DFT results

* C14H16N2 (P21/c): r2SCAN+rVV10 average C Bader charge 0.09 e, average H Bader charge 0.09 e, average N Bader charge -1.29 e
* Cu2S5Sn2Zr (C2/m, No. 12): DFT (r2SCAN) average Cu Bader charge 0.47 e, average Zr Bader charge 2.13 e, average Sn Bader charge 1.16 e, average S Bader charge -1.08 e
* BaMnSe4Y (P-1, No. 2): r2SCAN+rVV10 average Ba Bader charge 1.46 e, average Y Bader charge 1.96 e, average Mn Bader charge 1.02 e, average Se Bader charge -1.11 e
* C14H13N3O4S2 (P-1, No. 2): r2SCAN+rVV10 average C Bader charge 0.27 e, average H Bader charge 0.15 e, average O Bader charge -1.29 e, average N Bader charge -1.33 e, average S Bader charge 1.74 e
* AgAlO6Si2 (C2/c, No. 15): DFT (r2SCAN) average Ag Bader charge 0.68 e, average Al Bader charge 2.59 e, average Si Bader charge 3.35 e, average O Bader charge -1.66 e
* CsKHg2Sb2 (P-3m1): r2SCAN+rVV10 average Cs Bader charge 0.74 e, average K Bader charge 0.79 e, average Hg Bader charge -0.29 e, average Sb Bader charge -0.47 e
* SrCu3Zn2 (Cmcm): DFT (r2SCAN) average Sr Bader charge 1.37 e, average Cu Bader charge -0.41 e, average Zn Bader charge -0.07 e
* Ga2Se3 (P6_122, No. 178): r2SCAN+rVV10 average Ga Bader charge 1.08 e, average Se Bader charge -0.72 e
* Ga2In2Sc5 (Cmce, No. 64): DFT (r2SCAN) average Sc Bader charge 1.43 e, average In Bader charge -1.59 e, average Ga Bader charge -1.99 e
* Al2Cu5Ga (I4/mmm, No. 139): DFT (r2SCAN) average Cu Bader charge -0.66 e, average Ga Bader charge 0.10 e, average Al Bader charge 1.59 e
* C4Mg3O12Sr (R32, No. 155): DFT (r2SCAN) average Sr Bader charge 1.68 e, average Mg Bader charge 1.79 e, average C Bader charge 2.39 e, average O Bader charge -1.38 e
* C9H19ClN2O2S2Si (Pc, No. 7): r2SCAN+rVV10 average N Bader charge -1.30 e, average H Bader charge 0.08 e, average Si Bader charge 2.96 e, average C Bader charge 0.33 e, average O Bader charge -1.36 e, average S Bader charge -0.65 e
* CoZr3 (Cmcm, No. 63): DFT (r2SCAN) average Zr Bader charge 0.64 e, average Co Bader charge -1.92 e
* AlMn2 (I4/mmm, No. 139): DFT (r2SCAN) average Mn Bader charge -0.27 e, average Al Bader charge 0.54 e
* Cu2Ni12Si7 (P-6, No. 174): DFT (r2SCAN) average Ni Bader charge -0.27 e, average Cu Bader charge 0.14 e, average Si Bader charge 0.42 e
* NaPt3O4 (Pm-3n): DFT (r2SCAN) average Na Bader charge 0.88 e, average Pt Bader charge 1.00 e, average O Bader charge -0.97 e
* Al2MgSe2Te2 (C2, No. 5): r2SCAN+rVV10 average Mg Bader charge 1.63 e, average Al Bader charge 2.12 e, average Te Bader charge -1.40 e, average Se Bader charge -1.53 e
* MoS2 (P-6m2): r2SCAN+rVV10 average Mo Bader charge 1.31 e, average S Bader charge -0.66 e
* C9H9BrO (P21/c): r2SCAN+rVV10 average C Bader charge 0.03 e, average H Bader charge 0.12 e, average O Bader charge -1.22 e, average Br Bader charge -0.19 e
* Cs2SrU3Se8 (R3m): r2SCAN+rVV10 average Cs Bader charge 0.83 e, average Sr Bader charge 1.49 e, average U Bader charge 1.98 e, average Se Bader charge -1.14 e
* Ag2BaO3 (Pmmn, No. 59): DFT (r2SCAN) average Ag Bader charge 0.84 e, average Ba Bader charge 1.57 e, average O Bader charge -1.09 e
* CsBe2P3O10 (C2/c): DFT (r2SCAN) average Cs Bader charge 0.93 e, average Be Bader charge 1.78 e, average P Bader charge 3.89 e, average O Bader charge -1.61 e
* AuLa3Mg3Pt2 (P-62m, No. 189): DFT (r2SCAN) average La Bader charge 1.37 e, average Mg Bader charge 1.33 e, average Pt Bader charge -2.46 e, average Au Bader charge -3.18 e
* Cs2CO3 (P21/c): DFT (r2SCAN) average Cs Bader charge 0.88 e, average C Bader charge 2.28 e, average O Bader charge -1.35 e